Li4MnTiO6 (C2)
functional: r²SCAN+U
occupation n_3d per Mn atom: 4.8
occupied Mn 3d band center relative to the valence band maximum: -3.53 eV
occupation n_3d per Ti atom: 1.9
occupied Ti 3d band center relative to the valence band maximum: -3.08 eV
occupation n_2p per O atom: 5.1
occupied O 2p band center relative to the valence band maximum: -2.19 eV

Ga₄Pt₃CoY₂ (P4̄m2)
functional: DFT-r2SCAN
occupation n_4s per Ga atom: 1.2
occupied Ga 4s band centre relative to E_F: -7.06 eV
occupation n_4p per Ga atom: 2.3
occupied Ga 4p band centre relative to E_F: -3.43 eV

CrGdS₃ (Pnma)
functional: DFT-r2SCAN
occupation n_5d per Gd atom: 1.8
occupation n_4f per Gd atom: 7.1
occupied Gd 4f band center relative to the valence band maximum: -5.44 eV
occupation n_3d per Cr atom: 4.7
occupied Cr 3d band center relative to the valence band maximum: -2.59 eV
occupation n_3p per S atom: 4.7

YPSe₂S₂ (P1̄)
functional: r²SCAN+rVV10
occupation n_4d per Y atom: 1.7
occupation n_3p per P atom: 2.9
occupation n_4p per Se atom: 4.5
occupied Se 4p band center relative to the valence band maximum: -2.04 eV
occupation n_3p per S atom: 4.5
occupied S 3p band center relative to the valence band maximum: -2.41 eV

CoGd₂Ge₂ (C2/m)
functional: DFT-r2SCAN
occupation n_5d per Gd atom: 2.2
occupied Gd 5d band centre relative to E_F: -2.24 eV
occupation n_4f per Gd atom: 7.0
occupied Gd 4f band centre relative to E_F: -5.14 eV
occupation n_3d per Co atom: 7.8
occupied Co 3d band centre relative to E_F: -2.17 eV

ZnAsF₇ (Imma)
functional: DFT-r2SCAN
occupation n_3d per Zn atom: 9.9
occupied Zn 3d band center relative to the valence band maximum: -3.10 eV
occupation n_4s per As atom: 0.6
occupied As 4s band center relative to the valence band maximum: -9.84 eV
occupation n_4p per As atom: 0.9
occupied As 4p band center relative to the valence band maximum: -6.05 eV

BaLa3Al2 (Pmc21)
functional: DFT-r2SCAN
occupation n_3p per Al atom: 2.3
occupied Al 3p band centre relative to E_F: -1.19 eV

CrMo2Se2S4 (R3m)
functional: r²SCAN+rVV10
occupation n_3p per S atom: 4.3
occupied S 3p band center relative to the valence band maximum: -3.89 eV

magnesium metaborate (C2/c)
functional: DFT-r2SCAN
occupation n_2p per B atom: 1.0
occupied B 2p band center relative to the valence band maximum: -5.44 eV
occupation n_2p per O atom: 5.0
occupied O 2p band center relative to the valence band maximum: -3.32 eV

LaRhCu (Imma)
functional: DFT-r2SCAN
occupation n_3d per Cu atom: 9.7
occupied Cu 3d band centre relative to E_F: -3.09 eV

EuRh2P2 (I4/mmm)
functional: DFT-r2SCAN
occupation n_5d per Eu atom: 2.0
occupation n_4f per Eu atom: 6.7
occupied Eu 4f band centre relative to E_F: -0.52 eV
occupation n_4d per Rh atom: 8.3
occupied Rh 4d band centre relative to E_F: -3.41 eV
occupation n_3p per P atom: 3.4

Zr2FeP2 (C2/m)
functional: DFT-r2SCAN
occupation n_4d per Zr atom: 3.2
occupied Zr 4d band centre relative to E_F: -3.08 eV
occupation n_3d per Fe atom: 7.0
occupied Fe 3d band centre relative to E_F: -2.09 eV
occupation n_3p per P atom: 3.8
occupied P 3p band centre relative to E_F: -4.37 eV

VBe₂CsF₈ (R3̄)
functional: r²SCAN+U
occupation n_5p per Cs atom: 5.9
occupied Cs 5p band center relative to the valence band maximum: -6.03 eV
occupation n_3d per V atom: 2.9
occupied V 3d band center relative to the valence band maximum: -2.21 eV
occupation n_2p per F atom: 5.6
occupied F 2p band center relative to the valence band maximum: -4.38 eV

IrLa₆Br₁₁ (C2/m)
functional: r²SCAN+rVV10
occupation n_5d per La atom: 1.8
occupied La 5d band center relative to the valence band maximum: -3.50 eV
occupation n_4f per La atom: 0.2
occupied La 4f band center relative to the valence band maximum: -3.14 eV
occupation n_5d per Ir atom: 7.7
occupied Ir 5d band center relative to the valence band maximum: -2.58 eV

Ti4Ga5Al (P4/m)
functional: DFT-r2SCAN
occupation n_3d per Ti atom: 3.0
occupied Ti 3d band centre relative to E_F: -1.54 eV
occupation n_4s per Ga atom: 1.1
occupied Ga 4s band centre relative to E_F: -6.70 eV
occupation n_4p per Ga atom: 2.3
occupied Ga 4p band centre relative to E_F: -3.50 eV

CrVO4 (P2/c)
functional: r²SCAN+U
occupation n_3d per Cr atom: 4.0
occupied Cr 3d band center relative to the valence band maximum: -2.42 eV
occupation n_3d per V atom: 2.8
occupied V 3d band center relative to the valence band maximum: -4.32 eV
occupation n_2p per O atom: 4.9
occupied O 2p band center relative to the valence band maximum: -3.55 eV